DFT results

monoclinic ordered PtSe0.25S0.75 [No. 3] was studied in r²SCAN, where its enthalpy of formation equals -0.46 eV/atom.
KNaTiF6 [P4/nmm] was studied in r2SCAN+rVV10, where its enthalpy of formation equals -3.52 eV/atom.
orthorhombic Al4La4O15SrTi [No. 65] was studied in r²SCAN, where its enthalpy of formation equals -3.58 eV/atom.
Within r²SCAN, orthorhombic H3KMgN2 [No. 62] is found to have an enthalpy of formation of -0.58 eV/atom.
Within r²SCAN, tetragonal Fe4Pd15Zn [No. 123] is found to have an enthalpy of formation of -0.19 eV/atom.
Tl3Y3PaS8 [R-3m] was studied in r2SCAN+rVV10, where its enthalpy of formation equals -1.75 eV/atom.
Within r²SCAN, trigonal CdF6HgZn [No. 163] is found to have an enthalpy of formation of -2.18 eV/atom.
Within r²SCAN, monoclinic Ca3In2Si4 [No. 12] is found to have an enthalpy of formation of -0.34 eV/atom.
triclinic Br8CaFe2Tl [No. 1] was studied in r2SCAN+U+rVV10, where its enthalpy of formation equals -1.10 eV/atom.
orthorhombic ordered TiSe0.5S0.5 [No. 74] was studied in PBEsol, where its enthalpy of formation equals -1.29 eV/atom.
Within r²SCAN, Ag3In [P63/mmc] is found to have an enthalpy of formation of -0.05 eV/atom.
Within HSE06, cubic PdPtSi2 [No. 225] (remark: doubtful: it includes the strain energy of another functional's geometry) is found to have an enthalpy of formation of -0.35 eV/atom.
orthorhombic CaGe4O12Y2 [No. 67] was studied in r²SCAN, where its enthalpy of formation equals -2.60 eV/atom.
Within r2SCAN+rVV10, orthorhombic Al2Cs2S10Si3 [No. 43] is found to have an enthalpy of formation of -1.16 eV/atom.
SrI2 [Pnma] was studied in r²SCAN, where its enthalpy of formation equals -1.96 eV/atom. Experimentally, SrI2 (SrI2 type) has a formation enthalpy of -561 kJ/mol, or -1.94 eV/atom.
Within r²SCAN, tetragonal Nb2PtSn2Zr3 [No. 87] is found to have an enthalpy of formation of -0.50 eV/atom.
monoclinic BiLiLu2O6 [No. 14] was studied in r²SCAN, where its enthalpy of formation equals -2.57 eV/atom.
trigonal Cl6HfRb2 [No. 164] was studied in r2SCAN-L, where its enthalpy of formation equals -2.22 eV/atom.
Within r2SCAN+rVV10, monoclinic AgBSe2 [No. 4] is found to have an enthalpy of formation of -0.07 eV/atom.
tetragonal Ga2Ge3RuTi3 [No. 113] was studied in r²SCAN, where its enthalpy of formation equals -0.29 eV/atom.
Within PET-OMAD-S (machine-learned potential), YGa3Al2N6 [C222] is found to have an enthalpy of formation of -0.97 eV/atom.
rhombohedral N3Zr4 [No. 166] was studied in PET-MAD-S 1.6 (machine-learned potential), where its enthalpy of formation equals -1.69 eV/atom.
monoclinic K2SnTe6U2 [No. 12] was studied in r2SCAN+rVV10, where its enthalpy of formation equals -0.98 eV/atom.
SnGe6As [P-3m1] was studied in r²SCAN, where its enthalpy of formation equals 0.00 eV/atom.
Within r²SCAN, tetragonal GaMg2RuSr [No. 123] is found to have an enthalpy of formation of -0.20 eV/atom.
Within LDA, monoclinic ordered Cs0.5K1.5AuBi [No. 6] (remark: doubtful: it includes the strain energy of another functional's geometry) is found to have an enthalpy of formation of -0.42 eV/atom.
Within r2SCAN+rVV10, triclinic C8H20I4N4Zn [No. 2] is found to have an enthalpy of formation of -0.23 eV/atom.
Within HSE06, Cs2Y2S3Te [P3m1] is found to have an enthalpy of formation of -1.92 eV/atom.
tetragonal Ba2O6SnTa [No. 123] was studied in SOGGA (remark: doubtful: it includes the strain energy of another functional's geometry), where its enthalpy of formation equals -2.64 eV/atom.
monoclinic Ge2In2S7 [No. 12] was studied in PBEsol, where its enthalpy of formation equals -0.25 eV/atom.
cubic CePt [No. 221] was studied in rSCAN (remark: doubtful: it includes the strain energy of another functional's geometry), where its enthalpy of formation equals -0.97 eV/atom. As measured, CePt (Cmcm) has a formation enthalpy of -207.6 kJ/mol (298 K, high temperature calorimetry).
alpha-CoSn3 was studied in r²SCAN, where its enthalpy of formation equals 0.09 eV/atom.